formula  symmetry  method  result
Ti10Sb6P  P-31m, trigonal  r²SCAN  energy above the hull (EAH) 0.0 meV atom⁻¹; cohesive energy per atom 4.57 eV/atom; density of states at the Fermi level 0.59 per eV per atom; γ_band 23.6 mJ/(mol K²); ρ_calc 6.70 g/cm^3; ΔHf (incl. SOC) -0.715 eV/atom
TaNb6Pt  Pm-3, cubic  r²SCAN  energy above the hull (EAH) 19 meV atom⁻¹; cohesive energy per atom 6.76 eV/atom; density of states at the Fermi level 1.23 per eV per atom; γ_band 23.20 mJ/(mol K²); ρ_calc 10.86 g/cm^3; ΔHf (incl. SOC) -0.242 eV/atom
Ba2Ca2Ni3C5  C2/m, monoclinic  r²SCAN  energy above the hull (EAH) 9 meV atom⁻¹; cohesive energy per atom 5.23 eV/atom; density of states at the Fermi level 0.16 per eV per atom; γ_band 4.6 mJ/(mol K²); ρ_calc 4.55 g/cm^3
Pd6CuBi  P4/mmm  r²SCAN  energy above the hull (EAH) 39 meV atom⁻¹; cohesive energy per atom 3.99 eV/atom; density of states at the Fermi level 0.74 per eV per atom; γ_band 14.00 mJ/(mol K²); ρ_calc 12.05 g/cm^3; ΔHf (incl. SOC) -0.109 eV/atom
Rh3PtZn4  R-3m, rhombohedral  r²SCAN  energy above the hull (EAH) 0.0 meV atom⁻¹; cohesive energy per atom 4.00 eV/atom; density of states at the Fermi level 0.37 per eV per atom; γ_band 7.04 mJ/(mol K²); ρ_calc 11.8 g/cm^3; ΔHf (incl. SOC) -0.504 eV/atom
Sc2ZrSi2  P4/mbm, tetragonal  r²SCAN  energy above the hull (EAH) 110 meV atom⁻¹; cohesive energy per atom 5.37 eV/atom; density of states at the Fermi level 0.71 per eV per atom; γ_band 8.40 mJ/(mol K²); ρ_calc 4.11 g/cm^3
Ca2VPt7P3  I-4m2  r²SCAN  energy above the hull (EAH) 0.0 meV atom⁻¹; cohesive energy per atom 5.46 eV/atom; density of states at the Fermi level 0.39 per eV per atom; γ_band 12.1 mJ/(mol K²); ρ_calc 12.12 g/cm^3; ΔHf (incl. SOC) -0.913 eV/atom
Mg7In  I4/mmm, tetragonal  r²SCAN  energy above the hull (EAH) 10 meV atom⁻¹; cohesive energy per atom 1.84 eV/atom; density of states at the Fermi level 0.36 per eV per atom; γ_band 6.88 mJ/(mol K²); ρ_calc 2.63 g/cm^3
La3Pd2Au9  Immm, orthorhombic  r²SCAN  energy above the hull (EAH) 43 meV atom⁻¹; cohesive energy per atom 4.33 eV/atom; density of states at the Fermi level 0.33 per eV per atom; γ_band 11.1 mJ/(mol K²); ρ_calc 13.33 g/cm^3; ΔHf (incl. SOC) -0.706 eV/atom
CsTl2MnI8  P2/m, monoclinic  r2SCAN+U+rVV10  energy above the hull (EAH) 80 meV atom⁻¹; density of states at the Fermi level 0.34 per eV per atom; γ_band 9.7 mJ/(mol K²); ρ_calc 5.89 g/cm^3; ΔHf (incl. SOC) -0.673 eV/atom
Mg3Pd2Ga4  C2/m, monoclinic  r²SCAN  energy above the hull (EAH) 26 meV atom⁻¹; cohesive energy per atom 3.18 eV/atom; density of states at the Fermi level 0.24 per eV per atom; γ_band 5.13 mJ/(mol K²); ρ_calc 6.17 g/cm^3
Rb3Na4Au4  Immm, orthorhombic  r²SCAN  energy above the hull (EAH) 28 meV atom⁻¹; cohesive energy per atom 2.09 eV/atom; density of states at the Fermi level 0.35 per eV per atom; γ_band 9.0 mJ/(mol K²); ρ_calc 5.47 g/cm^3; ΔHf (incl. SOC) -0.226 eV/atom
CsLiEu2O4  Cmcm, orthorhombic  r²SCAN  energy above the hull (EAH) 0.0 meV atom⁻¹; cohesive energy per atom 4.84 eV/atom; density of states at the Fermi level 0.08 per eV per atom; γ_band 1.52 mJ/(mol K²); ρ_calc 6.58 g/cm^3
BaTiSe3  C2221  r2SCAN+rVV10  energy above the hull (EAH) 0.0 meV atom⁻¹; cohesive energy per atom 4.83 eV/atom; density of states at the Fermi level 0.05 per eV per atom; γ_band 0.65 mJ/(mol K²); ρ_calc 5.43 g/cm^3
U4RhGa12  Im-3m, cubic  r²SCAN  energy above the hull (EAH) 0.0 meV atom⁻¹; cohesive energy per atom 4.11 eV/atom; density of states at the Fermi level 0.28 per eV per atom; γ_band 11.2 mJ/(mol K²); ρ_calc 9.90 g/cm^3; ΔHf (incl. SOC) -0.493 eV/atom
Sr2Cu3ZnAs4  P-4m2, tetragonal  r²SCAN  energy above the hull (EAH) 25 meV atom⁻¹; cohesive energy per atom 3.46 eV/atom; density of states at the Fermi level 0.14 per eV per atom; γ_band 3.2 mJ/(mol K²); ρ_calc 6.35 g/cm^3
ZrNb2Tc3  P4/mmm, tetragonal  r²SCAN  energy above the hull (EAH) 0.0 meV atom⁻¹; cohesive energy per atom 6.66 eV/atom; density of states at the Fermi level 0.40 per eV per atom; γ_band 5.64 mJ/(mol K²); ρ_calc 9.57 g/cm^3
YHgPb2  P4/mmm, tetragonal  r²SCAN  energy above the hull (EAH) 5 meV atom⁻¹; cohesive energy per atom 2.95 eV/atom; density of states at the Fermi level 0.49 per eV per atom; γ_band 4.64 mJ/(mol K²); ρ_calc 10.96 g/cm^3; ΔHf (incl. SOC) -0.425 eV/atom
VNi6Pd  P4/mmm  r²SCAN  energy above the hull (EAH) 60 meV atom⁻¹; cohesive energy per atom 4.65 eV/atom; density of states at the Fermi level 1.17 per eV per atom; γ_band 22.00 mJ/(mol K²); ρ_calc 9.39 g/cm^3
Tl5I6  C2/m, monoclinic  r2SCAN+rVV10  energy above the hull (EAH) 59 meV atom⁻¹; cohesive energy per atom 2.47 eV/atom; density of states at the Fermi level 0.51 per eV per atom; γ_band 13.2 mJ/(mol K²); ρ_calc 6.43 g/cm^3; ΔHf (incl. SOC) -0.537 eV/atom
K3Cu2HgF9  P-3m1  r²SCAN  energy above the hull (EAH) 38 meV atom⁻¹; cohesive energy per atom 3.53 eV/atom; density of states at the Fermi level 0.12 per eV per atom; γ_band 4.2 mJ/(mol K²); ρ_calc 4.70 g/cm^3; ΔHf (incl. SOC) -2.278 eV/atom
La4CuTe3  P2/c  r2SCAN+rVV10  energy above the hull (EAH) 52 meV atom⁻¹; cohesive energy per atom 4.94 eV/atom; density of states at the Fermi level 0.66 per eV per atom; γ_band 12.40 mJ/(mol K²); ρ_calc 6.40 g/cm^3; ΔHf (incl. SOC) -1.363 eV/atom
Mg8IrCu2  C2/m, monoclinic  r²SCAN  energy above the hull (EAH) 71 meV atom⁻¹; cohesive energy per atom 2.72 eV/atom; density of states at the Fermi level 0.34 per eV per atom; γ_band 8.8 mJ/(mol K²); ρ_calc 4.28 g/cm^3; ΔHf (incl. SOC) -0.112 eV/atom
Cr4CP2  P-62m, hexagonal  r²SCAN  energy above the hull (EAH) 26 meV atom⁻¹; cohesive energy per atom 4.37 eV/atom; density of states at the Fermi level 0.35 per eV per atom; γ_band 5.74 mJ/(mol K²); ρ_calc 5.66 g/cm^3